According to BLYP, ZrTi3C4 (Cmmm) has a unit cell volume of 181.2 Å³ and a number of formula units Z of 2.

According to PET-OMat-S (machine-learned potential), V5S4 (I4/m) has a unit cell volume (18 atoms) of 254.9 Å³.

According to r2SCAN meta-GGA, Rb2SF6 (Fm-3m) has a conventional cell volume (Z = 4) of 618.1 Å³.

At the DFT (PBEsol) level, SrIn2P2 (R-3m) shows a unit cell volume (hexagonal axes) of 385.1 Å³ and a number of atoms in the cell of 15.

At the r²SCAN+rVV10 level, Cs2S2O8 (C2/m) shows a unit cell volume of 490.8 Å³, a number of formula units Z of 2 and a volume per atom of 20.45 Å³.

At the r2SCAN meta-GGA level, NiPO4 (nickel(III) phosphate) (P3_121) shows a unit cell volume (Z = 3) of 229.8 Å³.

According to r2SCAN meta-GGA, MnFePd2 (P4/mmm) has a volume of the unit cell (4 atoms) of 57.20 Å³ and a volume per atom of 14.30 Å³.

At the r2SCAN meta-GGA level, Tm3Au3Bi4 (I-43d) shows a unit cell volume of 1007 Å³ and a number of atoms in the cell of 40.

According to r²SCAN+U, MnFeO3 (Ibca) has a conventional cell volume of 843.2 Å³ and a number of atoms in the cell of 80.

According to DFT (PBEsol), CdSnGe2P4 (I-4) has a conventional cell volume of 360.4 Å³ and a number of formula units Z of 2.

At the r2SCAN meta-GGA level, W2Al3Ge (P1) shows a unit cell volume (18 atoms) of 270.2 Å³.

According to MS1, BaPdCuGa (R3m) has a volume of the unit cell (hexagonal axes) of 279.6 Å³ and a number of formula units Z of 3.

According to DFT (PBEsol), Ba2AgN (Cmcm) has a unit-cell volume of 430.1 Å³ and a number of formula units Z of 4.

According to r²SCAN+D3, Sr2C (P4_2/mnm) has a volume of the conventional unit cell of 178.5 Å³, a number of atoms in the cell of 6 and a volume per atom of 29.75 Å³.

At the r2SCAN meta-GGA level, HoPtAl2 (Cmcm) shows a unit cell volume of 299.4 Å³ and a number of atoms in the cell of 16.

At the DFT (PBEsol) level, InGaO3 (R-3) shows a cell volume (hexagonal axes) of 335.9 Å³ and a number of atoms in the cell of 30.